* BaSrMgSbP (space group Cmc21), (010) surface, ending in Ba over P: r2SCAN+rVV10 azimuthally averaged tensile surface stress -0.7 N/m
* LaPt2Zn3 (0001) surface (space group P6/mmm), top layer half a layer of Zn, then LaPt2: DFT (r2SCAN) azimuthally averaged tensile surface stress 1.4 N/m
* C12H24MgO2 (111) surface (space group P-1), top layer H (out of H6C3), then H, H2C (out of H8C5), H6C4 (out of H8C5), H, H5C3 (out of H6C3) and HO: r2SCAN+rVV10 azimuthally averaged tensile surface stress 0.0 N/m
* Sr2Bi2O5 (001) surface (space group P21/m), top layer Bi, then 2 O: DFT (r2SCAN) azimuthally averaged tensile surface stress -0.1 N/m
* ordered Ta0.75Nb0.25C (110) surface (space group Cmmm), top layer half a layer of TaNb, then 2 C: DFT (r2SCAN) azimuthally averaged tensile surface stress 0.5 N/m
* Li3PrSb2 (01-11) surface (space group P-3m1), top layer half a layer of Li, then Li and Sb: DFT (r2SCAN) azimuthally averaged tensile surface stress 0.4 N/m
* Cu2HgSnSe2S2 (100) surface (space group C2), top layer half a layer of Cu, then SeS: DFT (r2SCAN) azimuthally averaged tensile surface stress 0.0 N/m